Simulation summary

La₃SnO₆ (R3̄, no. 148) by r²SCAN+rVV10 => rigidity modulus 38 GPa, Young's modulus 102 GPa